DFT results

[r2SCAN+rVV10] SrPb2Br6 [R-3m]: electron mass (in the ab plane) = 0.36 m_e, electron mass (along c) = 10 m_e
[r²SCAN] Sr2Ti6O11N2 [Cm]: electron mass (along b) = 0.93 m_e, electron mass (along a) = 5.1 m_e
[r²SCAN] RbGaSi3O8 [P-1]: electron mass (at 17° from b) = 0.51 m_e, electron mass (across that direction) = 0.49 m_e
[r2SCAN+rVV10] SnCO3 [Pnma]: electron mass (along b) = 0.90 m_e, electron mass (along a) = 2.3 m_e, electron mass (along c) = 2.6 m_e
[r²SCAN] TcOF3 [P2_12_12_1]: electron mass (along b) = 0.32 m_e, electron mass (along c) = 8.9 m_e, electron mass (along a) = 20 m_e
[r2SCAN+rVV10] Al2TeSeCl2 [Cm]: electron mass (along b) = 0.16 m_e, electron mass (along c) = 1.3 m_e, electron mass (normal to the bc plane) = 5.4 m_e
[r²SCAN] RbTa(AsO4)2 [C2/m]: electron mass (along b) = 0.62 m_e, electron mass (along a) = 0.90 m_e, electron mass (normal to the ab plane) = 22 m_e
[r²SCAN] SrLa2PtO6 [P2_1/c]: electron mass (along b) = 1.4 m_e, electron mass (along a) = 2.4 m_e, electron mass (normal to the ab plane) = 3.0 m_e
[r2SCAN+rVV10] IrF4 [Cmce]: electron mass (along b) = 3.5 m_e, electron mass (along a) = 9.5 m_e, electron mass (along c) = 14 m_e
[r2SCAN+U] NiGa2SnO6 [R3]: electron mass (in the ab plane) = 0.26 m_e, electron mass (along c) = 0.27 m_e
[r²SCAN] Li2LaNpO2Te2 [P4mm]: electron mass (in the ab plane) = 2.4 m_e, electron mass (along c) = 0.73 m_e
[r2SCAN+U] MnHfSnO6 [P4_2nm]: electron mass (in the ab plane) = 0.87 m_e, electron mass (along c) = 4.4 m_e
[r2SCAN+rVV10] C21H14N2O [P2_1]: electron mass (at 6° from the normal to the bc plane) = 6.4 m_e, electron mass (at 6° from c) = 23 m_e, electron mass (along b) = 30 m_e
[r²SCAN] UB12H12 [P31c]: electron mass (in the ab plane) = 3.1 m_e
[r2SCAN+U+rVV10] Cs2MgNiCl6 [P-3m1]: electron mass (in the ab plane) = 11 m_e
[r²SCAN] Na4CuTeO6 [C2/c]: electron mass (at 9° from the normal to the ab plane) = 3.9 m_e, electron mass (at 9° from a) = 9.2 m_e